Within Boltzmann equation in r2SCAN+rVV10, with Pb's mass set to 118.7, lead hexaselenohypodiphosphate (P2_1/c) (temperature: 300, mass of: Pb, mass: 118.7) is found to have a directionally averaged κL at 300 K from the r2SCAN phonon BTE with one element's mass altered of 0.46 W m-1 K-1, a largest eigenvalue of κ_lat (r2SCAN, phonon BTE, T = 300 K, one element's mass altered) of 0.53 W m-1 K-1, a r2SCAN BTE phonon thermal conductivity κph in the direction of poorest heat conduction at 300 K, with one element assigned a different mass of 0.43 W m-1 K-1, a κ_lat anisotropy ratio (max/min) at 300 K from the r2SCAN phonon BTE with mass substitution on a single element of 1.23, a direction-averaged κL at 300 K without isotope scattering (r2SCAN phonon BTE, modified atomic mass for one element) of 0.47 W m-1 K-1 and a mean relative phonon linewidth at 300 K (BTE, r2SCAN, one element's mass changed) of 6.04 %.
Within Boltzmann equation in r2SCAN, with Cd's mass set to 200.6, CdGa4As4S (R3m) (temperature: 300, mass of: Cd, mass: 200.6) is found to have a directionally averaged κL at 300 K from the r2SCAN phonon BTE with one element's mass altered of 12.94 W m-1 K-1, a largest eigenvalue of κ_lat (r2SCAN, phonon BTE, T = 300 K, one element's mass altered) of 16.84 W m-1 K-1, a r2SCAN BTE phonon thermal conductivity κph in the direction of poorest heat conduction at 300 K, with one element assigned a different mass of 5.15 W m-1 K-1, a κ_lat anisotropy ratio (max/min) at 300 K from the r2SCAN phonon BTE with mass substitution on a single element of 3.27, a direction-averaged κL at 300 K without isotope scattering (r2SCAN phonon BTE, modified atomic mass for one element) of 13.27 W m-1 K-1 and a mean relative phonon linewidth at 300 K (BTE, r2SCAN, one element's mass changed) of 0.70 %.
Within Boltzmann equation in r2SCAN+rVV10, with S's mass set to 204.2, germanium disulfide (Ibam) (temperature: 300, mass of: S, mass: 204.2) is found to have a directionally averaged κL at 300 K from the r2SCAN phonon BTE with one element's mass altered of 3.83 W m-1 K-1, a largest eigenvalue of κ_lat (r2SCAN, phonon BTE, T = 300 K, one element's mass altered) of 10.61 W m-1 K-1, a r2SCAN BTE phonon thermal conductivity κph in the direction of poorest heat conduction at 300 K, with one element assigned a different mass of 0.39 W m-1 K-1, a κ_lat anisotropy ratio (max/min) at 300 K from the r2SCAN phonon BTE with mass substitution on a single element of 27.41, a direction-averaged κL at 300 K without isotope scattering (r2SCAN phonon BTE, modified atomic mass for one element) of 4.04 W m-1 K-1 and a mean relative phonon linewidth at 300 K (BTE, r2SCAN, one element's mass changed) of 1.95 %.
Within Boltzmann equation in r2SCAN+rVV10, with Mg's mass set to 95.2, Mg3TeSe2 (Cc) (temperature: 300, mass of: Mg, mass: 95.2) is found to have a directionally averaged κL at 300 K from the r2SCAN phonon BTE with one element's mass altered of 6.76 W m-1 K-1, a largest eigenvalue of κ_lat (r2SCAN, phonon BTE, T = 300 K, one element's mass altered) of 7.20 W m-1 K-1, a r2SCAN BTE phonon thermal conductivity κph in the direction of poorest heat conduction at 300 K, with one element assigned a different mass of 6.24 W m-1 K-1, a κ_lat anisotropy ratio (max/min) at 300 K from the r2SCAN phonon BTE with mass substitution on a single element of 1.15, a direction-averaged κL at 300 K without isotope scattering (r2SCAN phonon BTE, modified atomic mass for one element) of 6.99 W m-1 K-1 and a mean relative phonon linewidth at 300 K (BTE, r2SCAN, one element's mass changed) of 1.10 %.
WAl6O12 (R-3) (temperature: 300, mass of: W, mass: 27.0) was studied in Boltzmann equation in r2SCAN, with W's mass set to 27, where its directionally averaged κL at 300 K from the r2SCAN phonon BTE with one element's mass altered equals 9.13 W m-1 K-1, its largest eigenvalue of κ_lat (r2SCAN, phonon BTE, T = 300 K, one element's mass altered) equals 10.01 W m-1 K-1, its r2SCAN BTE phonon thermal conductivity κph in the direction of poorest heat conduction at 300 K, with one element assigned a different mass equals 8.69 W m-1 K-1, its κ_lat anisotropy ratio (max/min) at 300 K from the r2SCAN phonon BTE with mass substitution on a single element equals 1.15, its direction-averaged κL at 300 K without isotope scattering (r2SCAN phonon BTE, modified atomic mass for one element) equals 9.14 W m-1 K-1 and its mean relative phonon linewidth at 300 K (BTE, r2SCAN, one element's mass changed) equals 2.19 %.
BeCu2SiTe4 (I-42m) (temperature: 300, mass of: Be, mass: 65.4) was studied in Boltzmann equation in r2SCAN, with Be's mass set to 65.4, where its directionally averaged κL at 300 K from the r2SCAN phonon BTE with one element's mass altered equals 11.08 W m-1 K-1, its largest eigenvalue of κ_lat (r2SCAN, phonon BTE, T = 300 K, one element's mass altered) equals 12.11 W m-1 K-1, its r2SCAN BTE phonon thermal conductivity κph in the direction of poorest heat conduction at 300 K, with one element assigned a different mass equals 9.02 W m-1 K-1, its κ_lat anisotropy ratio (max/min) at 300 K from the r2SCAN phonon BTE with mass substitution on a single element equals 1.34, its direction-averaged κL at 300 K without isotope scattering (r2SCAN phonon BTE, modified atomic mass for one element) equals 11.42 W m-1 K-1 and its mean relative phonon linewidth at 300 K (BTE, r2SCAN, one element's mass changed) equals 0.79 %.